compound & symmetry & method & remark & result \\
\hline
FeGe$_{2}$ & No. 140 & vdW-DF3-opt2 & in its own antiferromagnetic order & M$_{tot}$ per f.u. 0.00 μ_B \\
L12 Al$_{3}$Dy & - & DFT-HSE06 & other calculations of this phase find no net moment & M$_{tot}$ per f.u. 4.39 μ_B \\
TiZr$_{2}$HfS$_{8}$ & No. 25 & DFT-HSE06 & - & net magnetic moment 0.14 μB/formula unit \\
WO$_{2}$ & No. 136 & r2SCAN+U & - & total magnetization 2.00 μB per formula unit \\
SnBaTl$_{2}$Te$_{4}$ & No. 121 & r2SCAN+rVV10 & - & total magnetic moment 0.00 μB per formula unit \\
ZrRaO$_{3}$ & No. 221 & r2SCAN+rVV10 & - & magnetic moment per formula unit 0.00 μB \\
NbHSe$_{2}$ & No. 194 & vdW-DF-cx & - & M$_{tot}$ per f.u. 0.00 μ_B \\
GaFe$_{2}$C & No. 194 & MS1 & not the ground state & M$_{tot}$ per f.u. 2.79 μ_B \\
Ni$_{5}$Sc & No. 191 & DFT-r2SCAN & - & total magnetic moment 1.91 μB per formula unit \\
germanane (GeH) & P63mc & DFT-r2SCAN & - & total spin moment 0.00 μB per formula unit \\
TiWS$_{3}$Te & No. 156 & PBE+D3(BJ) & - & net magnetic moment 0.10 μB per formula unit \\
BaC4O4 & I4/mcm & DFT-r2SCAN & - & total spin moment 0.00 μB/formula unit \\
Pt$_{2}$Fe$_{3}$ & No. 194 & rMS-RPBEl & another spin order may be lower & net moment 10.19 μB/formula unit \\
rhombohedral HoOF & - & r2SCAN+rVV10 & 4f moments left out & total magnetic moment 0.00 μB per formula unit \\
SnMgP$_{2}$ & No. 115 & r2SCAN+rVV10 & - & magnetic moment 0.00 μB per formula unit \\
Au$_{4}$NiPt$_{5}$ & No. 123 & TASK & another spin order may be lower & net moment per formula unit 1.86 μB \\
CoFe$_{2}$ & No. 139 & AM05 & - & magnetic moment 6.91 μB per formula unit \\
VNb$_{3}$Ta$_{2}$N$_{3}$ & No. 8 & DFT-PBEsol & - & total spin moment per formula unit 0.00 μB \\
Ga$_{5}$Rh$_{8}$Co$_{3}$ & No. 221 & DFT-r2SCAN & - & total spin moment per formula unit 8.34 μB \\
Ni$_{2}$Fe$_{3}$Mn$_{2}$ & No. 12 & DFT (LDA) & not the ground state & M$_{tot}$ per f.u. 0.47 μ_B \\
K2SeS4 & P212121 & HSE06+D3 & - & net moment per formula unit 0.00 μB \\
Ga$_{2}$Nb$_{3}$B$_{4}$ & No. 71 & DFT-r2SCAN & - & total spin moment 0.00 μB/formula unit \\
NiOF$_{3}$ & No. 12 & HISS & another spin order may be lower & total spin moment 2.0 μB/formula unit \\
MnS & No. 119 & LDA (VWN) & - & magnetic moment 0.00 μB per formula unit \\
Pt$_{3}$YB & No. 99 & DFT-r2SCAN & - & magnetic moment 0.00 μB/formula unit \\
Fe5In & P-3m1 & SCAN & another spin order may be lower & total magnetic moment 12.93 μB per formula unit \\
WC-type HfS & - & DFT-r2SCAN & - & total magnetization 0.00 μB per formula unit \\
Zn$_{2}$Ni$_{12}$CoRe & No. 123 & DFT-r2SCAN & - & magnetic moment 5.4 μB per formula unit \\
beta-MnSe & - & DFT-HSE06 & other calculations of this phase find no net moment & net magnetic moment 5.0 μB per formula unit \\
Be$_{2}$SiS$_{4}$ & No. 121 & DFT-r2SCAN & - & net moment per formula unit 0.00 μB \\
Au$_{2}$Cs$_{3}$N$_{3}$ & No. 12 & DFT-r2SCAN & - & total magnetization 0.00 μB per formula unit \\
MnScSi & No. 129 & r2SCAN+rVV10 & other calculations of this phase find no net moment & net magnetic moment 2.43 μB per formula unit \\